{"compound": "FrNbOBr4", "space_group": "C2", "method": "r2SCAN+rVV10", "DOS effective mass m_d* of the conduction band [m_e]": 5.2, "effective conduction band density of states (300 K) [cm⁻³]": 2.9e+20, "splitting between the lowest and second-lowest conduction bands [eV]": 0.70, "hole effective mass [m_e]": 3.1, "hole density-of-states effective mass [m_e]": 3.9, "N_V (300 K) [cm⁻³]": 1.9e+20}
{"compound": "ordered GeTe₀.₈₇₅Se₀.₁₂₅", "space_group": "R3m, no. 160", "method": "r2SCAN+rVV10", "slope of E_g versus pressure [meV/GPa]": -55.5, "calculated hydrostatic deformation potential of the gap (dE_g/dlnV) [eV]": 1.87, "bulk modulus of elasticity [GPa]": 33.7}
{"compound": "rutile (TiO₂)", "system": "iridium-for-titanium substitution, site fraction 1/8", "method": "PBEsol+SOC", "remark": "doubtful", "total spin moment m_s of the cell [μ_B]": 0.405, "maximum site-projected spin moment [μ_B]": 0.227, "magnitude of the largest atomic orbital magnetic moment [μ_B]": 0.316}
{"compound": "Pb3BiRhIr3O14", "space_group": "R-3m", "method": "r2SCAN", "V/N [A^3/atom]": 12.3}
{"compound": "Ca₂Pt₄AlSn₃", "space_group": "P-4m2, no. 115", "method": "r2SCAN", "EFG V_zz (Ca) [×10²¹ V/m²]": 0.94, "η of the EFG at Ca": 0.38, "unsigned quadrupole coupling constant (QCC) of Ca [MHz]": 0.927, "highest-frequency Ca NQR line [MHz]": 0.196, "EFG V_zz (Al) [×10²¹ V/m²]": -0.80, "η of the EFG at Al": 0.00}
{"compound": "CdI2-type GeI₂", "system": "(0001) in-plane biaxial strain of +1.5%, no out-of-plane cell relaxation", "method": "rVV10", "lowest Γ-point phonon frequency excluding acoustic modes (imaginary reported as negative) [cm⁻¹]": 53.73}
{"compound": "Cu₃SbTe₄", "space_group": "I-42m, no. 121", "method": "HSE06", "calculated energy band gap [eV]": 0.00}
{"compound": "V₂S₅", "space_group": "Pmmn, no. 59", "method": "TASK", "calculated energy band gap [eV]": 0.80}
{"compound": "Sr₃NiRh₂O₉", "space_group": "P-3m1, no. 164", "method": "r2SCAN+U", "mean Bader atomic volume of strontium [Å³]": 15.7, "mean Bader atomic volume of nickel [Å³]": 7.9, "mean Bader atomic volume of rhodium [Å³]": 9.7, "mean Bader atomic volume of oxygen [Å³]": 11.9}
{"compound": "Be2PN3", "space_group": "Cmc21", "method": "r2SCAN", "powder d_eff [pm/V]": 1.71, "largest second-harmonic generation d coefficient for all-parallel polarisations [pm/V]": 2.11, "Miller coefficient [pm/V]": 0.046}
{"compound": "CsMnPuCl₆", "space_group": "P312, no. 149", "method": "r2SCAN+U", "V/N [A^3/atom]": 35.6}
{"compound": "TlCd₂NpO₆", "space_group": "R3, no. 146", "method": "r2SCAN shifted to the HSE06 gap", "zero-frequency electronic refractive index": 2.36, "optical dielectric constant": 5.55, "n at 589 nm": 2.48, "optical birefringence (λ → ∞)": 0.030, "birefringence at 589 nm": 0.178, "direct absorption edge (α = 1 μm⁻¹) [eV]": 2.00}
{"compound": "TaCrPd₆", "space_group": "P4/mmm, no. 123", "method": "r2SCAN", "mean Bader atomic volume of tantalum [Å³]": 12.6, "mean Bader atomic volume of chromium [Å³]": 11.4, "mean Bader atomic volume of palladium [Å³]": 16.1}
{"compound": "Fr₂Cd₂Te₃", "space_group": "C2/m, no. 12", "method": "HSE06", "calculated min. direct gap [eV]": 1.65, "calculated energy gap including spin-orbit interaction [eV]": 1.48, "calculated minimum direct band gap with spin-orbit coupling [eV]": 1.48}
{"compound": "NiAlSi", "space_group": "Pnma, no. 62", "method": "r2SCAN", "ε′(633 nm)": 0.11, "imaginary dielectric function ε_2(633 nm)": 5.0}
{"compound": "CuRhO₂", "space_group": "P6₃/mmc, no. 194", "method": "r2SCAN", "B/G": 3.79, "P-wave velocity V_P [km/s]": 5.94, "shear sound velocity [km/s]": 2.63, "average elastic wave velocity v_m [km/s]": 2.96, "θ_D [K]": 389, "minimum lattice thermal conductivity [W/(m·K)]": 1.2}
{"compound": "Y2Zn2Al", "space_group": "Cmmm", "method": "r2SCAN", "plasma frequency ω_p [eV]": 4.28, "r.m.s. Fermi speed [×10⁵ m/s]": 4.53, "interconnect figure of merit ρλ [×10⁻¹⁶ Ω m²]": 13.2, "lowest plasma frequency ω_p [eV]": 3.25, "maximum plasma frequency [eV]": 4.82, "product of resistivity and electron mean free path along the most favourable axis [×10⁻¹⁶ Ω m²]": 10.1}
{"compound": "NaPaO₃", "space_group": "Pm-3m, no. 221", "method": "r2SCAN, harmonic", "highest Γ-point phonon frequency without LO-TO splitting (r2SCAN) [cm⁻¹]": 480, "largest-magnitude imaginary frequency in the r2SCAN phonon spectrum (shown as negative, 0 if none) [cm⁻¹]": -147, "lowest zone-center optical phonon frequency (r2SCAN, negative if imaginary) [cm⁻¹]": -90.7, "maximum phonon frequency (r2SCAN) [cm⁻¹]": 851, "softest cell-doubling zone-boundary phonon in r2SCAN (imaginary frequencies given as negative) [cm⁻¹]": -147, "octahedral tilt mode frequency (r2SCAN, negative if imaginary) [cm⁻¹]": -147}
{"compound": "Pd₈Al₂₁", "space_group": "I4₁/a, no. 88", "system": "(100) face, terminated by Pd over Pd and PdAl₃", "method": "r2SCAN", "work function [eV]": 4.55}
{"compound": "NbNiGe", "space_group": "I4/mmm, no. 139", "system": "gallium-for-germanium substitution, site fraction 1/10", "method": "r2SCAN", "ΔE_sub [eV]": 0.33}
{"compound": "HgZnSe2", "space_group": "Pna21", "system": "interstitial Se", "method": "r2SCAN+rVV10 with HSE06 band edges", "spectral width of the emission at room temperature (e⁻ capture, initial q = +1) [eV]": 0.32}
{"compound": "CrTiTe₄", "space_group": "C2/m, no. 12", "method": "r2SCAN+rVV10", "volume scaling exponent of the magnetic moment": 0.34, "bulk modulus of elasticity [GPa]": 32.1}
{"compound": "SrMgAsO₄F", "space_group": "C2/c, no. 15", "method": "SevenNet-l3i5 (machine-learned potential)", "bulk modulus B [GPa]": 76}
{"compound": "Nb₂WO₃", "space_group": "P4/mmm, no. 123", "method": "r2SCAN", "modulus of rigidity (G) [GPa]": 146, "E-modulus [GPa]": 372}
{"compound": "LiAg₂Br₃", "space_group": "Cc, no. 9", "method": "r2SCAN+rVV10", "energy above the hull (EAH) [meV per atom]": 56, "energy of cohesion [eV per atom]": 2.88, "theoretical density [g/cm³]": 4.64}
{"compound": "R-3m Ba2PCl(0001) on Fd-3m Si(111), fit 3", "method": "r2SCAN+rVV10", "d_min (film–substrate) [Å]": 2.21}
{"compound": "Ag₂CdSiTe₂Se₂", "space_group": "C2, no. 5", "system": "(100) face, terminated by half a plane of Ag over Te", "method": "r2SCAN+rVV10", "tensile surface stress τ averaged over in-plane directions [N/m]": 0.2}
{"compound": "antiferroelectric NaCN", "method": "r2SCAN", "rms atomic displacement of sodium per Cartesian direction at 298 K [Å]": 0.148, "rms atomic displacement of carbon per Cartesian direction at 298 K [Å]": 0.169, "rms atomic displacement of nitrogen per Cartesian direction at 298 K [Å]": 0.165}
{"compound": "LaFeO₃ perovskite", "space_group": "Pnma, no. 62", "method": "r2SCAN+U", "magnetization M [μB per atom]": 0.00, "experimental value": "saturation moment per atom 0.0088 μB (orthorhombic perovskite, single crystal, in a saturating field, weak ferromagnetic moment of canted antiferromagnet)"}
{"compound": "MgMnTe2", "space_group": "R-3m", "method": "r2SCAN+DMFT at 600 K with no U on the anions", "photon energy at which an insulator's DMFT absorption coefficient reaches 5 μm⁻¹ [eV]": 2.9, "DMFT solar absorptance of a 200 nm film [%]": 19.2, "absorption coefficient at a wavelength of 633 nm from dynamical mean-field theory [per μm]": 0.7, "reflectance at a wavelength of 633 nm from dynamical mean-field theory [%]": 25}
{"compound": "GdYH2O2", "space_group": "Pmc21", "system": "(110) surface", "method": "r2SCAN", "surface IP [eV]": 5.62}
{"compound": "ordered Ga₀.₇₅Al₀.₂₅P", "space_group": "I-42m, no. 121", "method": "r2SCAN", "theoretical density [g/cm³]": 3.67, "E_compound − E_competing phases [meV per atom]": 3, "energy of cohesion [eV per atom]": 3.78}